First-principles data

formula & symmetry & functional & result \\
\hline
WMoSeS$_{3}$ & P3m1, no. 156 & r2SCAN+rVV10 & C$_{V}$,m at 50 K 19.8 J/(mol K); C$_{V}$,m at 100 K 57.6 J/(mol K); C$_{V}$,m at 200 K 109.2 J/(mol K); C$_{V}$,m at 298 K 128.4 J/(mol K); C$_{V}$,m at 600 K 144.0 J/(mol K); C$_{V}$,m at 1000 K 147.6 J/(mol K) \\
Zr2Pd3Si4 & Cmce & r²SCAN & energy above hull (E$_{hull}$) 56 meV per atom; atomization energy per atom 5.46 eV per atom; electronic density of states at the Fermi level N(E$_{F}$) 0.37 per eV per atom; γ$_{bare}$ 7.83 mJ/(mol K²); theoretical density 7.30 g/cm³ \\